According to r2SCAN, KAg in Fm-3m has a mean electron effective mass of 0.30 electron masses.
At the r2SCAN+rVV10 level, Cs2Sn2O3 in Pmmn shows a mean electron effective mass of 0.45 electron masses.
According to rSCAN, Ga2AlPSb2 in I-4m2 has a mean electron effective mass of 0.19 electron masses.
At the PBEsol level, GaAl2BN4 in I-42m shows a mean electron effective mass of 0.38 electron masses.
According to r2SCAN, AlBP2 in P-4m2 (at 15 GPa) has a mean electron effective mass of 0.43 electron masses.
According to revPBE, wurtzite boron nitride has a mean electron effective mass of 0.42 electron masses.
At the r2SCAN level, ScIn2GaN4 in C2/m shows a mean electron effective mass of 0.15 electron masses.
At the TPSS level, SnGe2O6 in C2 (+1.2% biaxial strain in the (001) plane) shows a mean electron effective mass of 0.42 electron masses.
At the LDA (VWN) level, calcium fluoride in Fm-3m shows a mean electron effective mass of 0.54 electron masses.
In experiments on PbS (Fm-3m), the electron mass is 0.16 m_e (halite). At the PBEsol level, galena (lead(II) sulfide) in Fm-3m shows a mean electron effective mass of 0.14 electron masses.
At the WC level, Cd2BeSeTe2 in I-4m2 shows a mean electron effective mass of 0.10 electron masses.
At the PBEsol level, magnesium germanium nitride in P3m1 (remark: doubtful: the gap is so narrow that the bands may be inverted) shows a mean electron effective mass of 0.11 electron masses.